ThNI (Pnma)
functional: vdW-DF-cx
volume of the conventional unit cell (12 atoms): 307.9 Å³

cesium erbium sulfide CsEr₅S₈ (C2/m)
functional: r²SCAN+rVV10
volume of the conventional unit cell (28 atoms): 728.3 Å³
volume per atom: 26.01 Å³